Computed values

r2SCAN meta-GGA predicts that YCrSi2 (Cmcm) has an electrons per atom (filled shells, Y 4d) of 2.2, a band centre from the Fermi level (filled shells, Y 4d) of -2.90 eV, an electrons per atom (filled shells, Cr 3d) of 5.1, a band centre from the Fermi level (filled shells, Cr 3d) of -2.31 eV, an electrons per atom (filled shells, Si 3p) of 3.0 and a band centre from the Fermi level (filled shells, Si 3p) of -3.92 eV.

r²SCAN+rVV10 predicts that Cs<sub>2</sub>CrTiS<sub>4</sub> (Fddd) has an electrons per atom (filled shells, Cs 5p) of 6.0, a band centre from the valence band top (filled shells, Cs 5p) of -8.93 eV, an electrons per atom (filled shells, Cr 3d) of 4.8, a band centre from the valence band top (filled shells, Cr 3d) of -2.22 eV, an electrons per atom (filled shells, Ti 3d) of 2.7 and an electrons per atom (filled shells, S 3p) of 4.8.

r2SCAN meta-GGA gives CeTcSi (Pnma) an electrons per atom (filled shells, Si 3p) of 2.6 and a band centre from the Fermi level (filled shells, Si 3p) of -3.11 eV.

r2SCAN meta-GGA predicts that Ti5AgGa3 (P63/mcm) has an electrons per atom (filled shells, Ti 3d) of 2.9, a band centre from the Fermi level (filled shells, Ti 3d) of -1.32 eV, an electrons per atom (filled shells, Ag 4d) of 9.7, a band centre from the Fermi level (filled shells, Ag 4d) of -5.12 eV, an electrons per atom (filled shells, Ga 4s) of 1.2 and a band centre from the Fermi level (filled shells, Ga 4s) of -6.72 eV.

r²SCAN+rVV10 predicts that rhombohedral LiBa3US6 (R-3c) has an electrons per atom (filled shells, Ba 5p) of 6.0, a band centre from the valence band top (filled shells, Ba 5p) of -12.34 eV, an electrons per atom (filled shells, U 6d) of 2.9, an electrons per atom (filled shells, U 5f) of 2.9, a band centre from the valence band top (filled shells, U 5f) of -0.96 eV and an electrons per atom (filled shells, S 3p) of 5.0.

r²SCAN+rVV10 predicts that Cs<sub>4</sub>TlSbCl<sub>12</sub> (I4<sub>1</sub>/amd) has an electrons per atom (filled shells, Cs 5p) of 6.0, a band centre from the valence band top (filled shells, Cs 5p) of -6.14 eV, an electrons per atom (filled shells, Tl 6s) of 1.0, a band centre from the valence band top (filled shells, Tl 6s) of -5.35 eV, an electrons per atom (filled shells, Tl 6p) of 1.4 and an electrons per atom (filled shells, Sb 5s) of 1.3.

r²SCAN+U predicts that Ag<sub>2</sub>Mn<sub>3</sub>Cl<sub>8</sub> (R-3m) has an electrons per atom (filled shells, Ag 4d) of 9.9, a band centre from the valence band top (filled shells, Ag 4d) of -1.52 eV, an electrons per atom (filled shells, Mn 3d) of 5.2, a band centre from the valence band top (filled shells, Mn 3d) of -3.08 eV, an electrons per atom (filled shells, Cl 3p) of 5.6 and a band centre from the valence band top (filled shells, Cl 3p) of -2.80 eV.

r²SCAN+rVV10 gives C<sub>35</sub>H<sub>38</sub>O<sub>5</sub> (P1) an electrons per atom (filled shells, C 2p) of 2.9, a band centre from the valence band top (filled shells, C 2p) of -4.16 eV, an electrons per atom (filled shells, H 1s) of 0.7, a band centre from the valence band top (filled shells, H 1s) of -5.07 eV, an electrons per atom (filled shells, O 2p) of 4.7 and a band centre from the valence band top (filled shells, O 2p) of -3.62 eV.

r2SCAN meta-GGA predicts that YPd<sub>2</sub>Zn (Pmmn) has an electrons per atom (filled shells, Y 4d) of 2.1, a band centre from the Fermi level (filled shells, Y 4d) of -2.63 eV, an electrons per atom (filled shells, Pd 4d) of 9.4, a band centre from the Fermi level (filled shells, Pd 4d) of -3.30 eV, an electrons per atom (filled shells, Zn 3d) of 10 and a band centre from the Fermi level (filled shells, Zn 3d) of -7.46 eV.

r2SCAN meta-GGA predicts that Ag5ZnSb (P4/mmm) has an electrons per atom (filled shells, Ag 4d) of 9.9, a band centre from the Fermi level (filled shells, Ag 4d) of -4.96 eV, an electrons per atom (filled shells, Zn 3d) of 10, a band centre from the Fermi level (filled shells, Zn 3d) of -7.63 eV, an electrons per atom (filled shells, Sb 5s) of 1.8 and a band centre from the Fermi level (filled shells, Sb 5s) of -9.30 eV.

r²SCAN+rVV10 gives AgGaTe<sub>3</sub> (C2/c) an electrons per atom (filled shells, Ag 4d) of 9.9, a band centre from the valence band top (filled shells, Ag 4d) of -4.32 eV, an electrons per atom (filled shells, Ga 4s) of 1.2, a band centre from the valence band top (filled shells, Ga 4s) of -7.06 eV, an electrons per atom (filled shells, Ga 4p) of 1.8 and an electrons per atom (filled shells, Te 5s) of 1.8.

r2SCAN meta-GGA predicts that RhPd2AgIn4 (R-3m) has an electrons per atom (filled shells, In 5s) of 1.0, a band centre from the Fermi level (filled shells, In 5s) of -6.79 eV, an electrons per atom (filled shells, In 5p) of 2.1 and a band centre from the Fermi level (filled shells, In 5p) of -3.99 eV.